At the r2SCAN level, glassy CoZrB (atomic ratio Co:Zr:B = 76:11:13) (remark: a learned potential made the glass) shows a density of 8.24 g/cm³.
According to r2SCAN with HSE06 band edges, B(N) in wurtzite boron nitride (defect formation energy minimized over growth conditions) has a formation energy with Fermi level in mid gap of 4.62 eV.